Simulation summary

At the HSE06 level, Ti2Bi (I4/mmm) (biaxial ε∥ = +3%, (100) plane) shows a calculated bandgap of 0.0 eV. At the r²SCAN shifted to the HSE06 gap level, Na2Rh2ZrO6 (C2/m) shows a RI (long-wavelength limit) of 2.14, a clamped-ion dielectric permittivity ε(∞) of 4.57, a refractive index at a wavelength of 589 nm of 2.21, a long-wavelength Δn of 0.285, a refractive-index anisotropy at 589 nm of 0.327 and an Abbe value of 21. According to HSE06, SrHClF2 (P21/m) has a calculated smallest direct band-gap energy Eg,dir of 7.05 eV and a calculated E_gap with SO coupling of 7.01 eV. At the r2SCAN level, pyrite-type SnO2 (Pa-3) shows a vibrational Helmholtz energy A_vib at 50 K of 71 meV/atom, a vibrational Helmholtz energy A_vib at 100 K of 70 meV/atom, a vibrational Helmholtz energy A_vib at 200 K of 62 meV/atom, a vibrational Helmholtz energy A_vib at 298 K of 48 meV/atom, a vibrational Helmholtz energy A_vib at 600 K of -32 meV/atom and a vibrational Helmholtz energy A_vib at 1000 K of -193 meV/atom.